{"formula": "monoclinic NaOH", "sg": "P21/m", "xc": "PET-MAD-S 1.6 (machine-learned potential)", "unit cell volume [Å³]": 60.83, "number of atoms in the cell": 6}
{"formula": "LiInGeTe4", "sg": "Pc", "xc": "r²SCAN+rVV10", "unit cell volume [Å³]": 453.7, "number of formula units Z": 2}
{"formula": "Ti4ZnInP2", "sg": "#187", "xc": "DFT-PBEsol", "unit cell volume (8 atoms) [Å³]": 135.1}
{"formula": "RbYO2", "sg": "#194", "xc": "hybrid DFT (HSE06)", "unit cell volume (Z = 2) [Å³]": 136.2, "volume per atom [Å³]": 17.02}
{"formula": "Ag2ScInS4", "sg": "I-4", "xc": "SCAN0", "unit cell volume [Å³]": 387.3, "number of atoms in the cell": 16, "volume per atom [Å³]": 24.21}
{"formula": "AgMgBr3", "sg": "P-31m", "xc": "r²SCAN+rVV10", "unit cell volume [Å³]": 263.5, "number of atoms in the cell": 10}
{"formula": "Zr6RuTeSe", "sg": "#174", "xc": "HSE12s", "unit cell volume [Å³]": 184.6, "number of formula units Z": 1}
{"formula": "cubic BaF2", "sg": "Fm-3m", "xc": "vdW-DF", "unit cell volume (12 atoms) [Å³]": 245.1, "volume per atom [Å³]": 20.42}
{"formula": "InPd", "sg": "P63/mmc", "xc": "hybrid DFT (HSE06)", "unit cell volume [Å³]": 81.39, "number of atoms in the cell": 4}
{"formula": "skutterudite CeOs4P12", "xc": "vdW-DF2", "unit cell volume (34 atoms) [Å³]": 583.4, "volume per atom [Å³]": 17.16}
{"formula": "FeB", "sg": "Pnma", "xc": "DFT (r2SCAN)", "unit cell volume [Å³]": 129.1, "number of atoms in the cell": 16, "volume per atom [Å³]": 8.070}
{"formula": "In2Ga3NAs4", "sg": "R3m", "xc": "DFT-PBEsol", "unit cell volume (hexagonal axes) [Å³]": 665.3, "number of atoms in the cell": 30}
{"formula": "Ca2FeTaO6", "sg": "#87", "xc": "PET-OMat-S (machine-learned potential)", "remark": "not the ground state", "unit cell volume (20 atoms) [Å³]": 234.4}
{"formula": "Gd3PdAl3Ge2", "sg": "#189", "xc": "DFT (r2SCAN)", "unit cell volume (9 atoms) [Å³]": 182.4}
{"formula": "CsRbS2", "sg": "#44", "xc": "DFT-PBEsol", "unit cell volume [Å³]": 309.7, "number of formula units Z": 2}
{"formula": "WMo3P6SbAs", "sg": "Cm", "xc": "hybrid DFT (HSE06)", "unit cell volume (24 atoms) [Å³]": 371.9, "volume per atom [Å³]": 15.50}
{"formula": "NaLiInGaS4", "sg": "#82", "xc": "hybrid DFT (HSE06)", "unit cell volume [Å³]": 376.6, "number of formula units Z": 2}
{"formula": "W5Mo4", "sg": "#139", "xc": "PET-OMat-S (machine-learned potential)", "unit cell volume (Z = 2) [Å³]": 288.1}
{"formula": "InB3N2As2", "sg": "R3m", "xc": "PET-OMat-S (machine-learned potential)", "unit cell volume (hexagonal axes) [Å³]": 302.8, "number of atoms in the cell": 24, "volume per atom [Å³]": 12.62}
{"formula": "AlInSSe2", "sg": "#9", "xc": "AM05", "unit cell volume [Å³]": 531.6, "number of formula units Z": 4}
{"formula": "WMoSi4C6", "sg": "#156", "xc": "rev-vdW-DF2", "unit cell volume (12 atoms) [Å³]": 134.9}
{"formula": "WGeSi", "sg": "#63", "xc": "DFT-PBEsol", "unit cell volume [Å³]": 170.0, "number of formula units Z": 4, "volume per atom [Å³]": 14.17}
{"formula": "SnPb5Te6", "sg": "#162", "xc": "DFT-PBEsol", "unit cell volume (Z = 1) [Å³]": 402.5}
{"formula": "Nb3Si", "sg": "#221", "xc": "DFT (r2SCAN)", "unit cell volume (Z = 1) [Å³]": 66.92, "volume per atom [Å³]": 16.73}
{"formula": "GaCoO3", "sg": "#221", "xc": "SevenNet-l3i5 (machine-learned potential)", "unit cell volume [Å³]": 50.27, "number of atoms in the cell": 5}
{"formula": "Au2Al2SSe3", "sg": "#5", "xc": "DFT-PBEsol", "unit cell volume [Å³]": 358.4, "number of formula units Z": 2}
{"formula": "PtSnO3(CO3)", "sg": "#1", "xc": "r²SCAN+rVV10", "unit cell volume (Z = 2) [Å³]": 201.2}
{"formula": "WTiC2", "sg": "#187", "xc": "DFT-PBEsol", "unit cell volume [Å³]": 46.95, "number of atoms in the cell": 4}
{"formula": "CaAu2P4", "sg": "#70", "xc": "DFT (r2SCAN)", "unit cell volume (Z = 8) [Å³]": 1208}
{"formula": "GaIn3N3As", "sg": "#156", "xc": "DFT (r2SCAN)", "unit cell volume (Z = 1) [Å³]": 136.7}
{"formula": "HgS", "sg": "#160", "xc": "Stillinger-Weber (force field)", "unit cell volume (hexagonal axes) [Å³]": 753.9, "number of atoms in the cell": 30}
{"formula": "Fe2O3", "sg": "#31", "xc": "r²SCAN+U", "unit cell volume (10 atoms) [Å³]": 106.5, "volume per atom [Å³]": 10.65}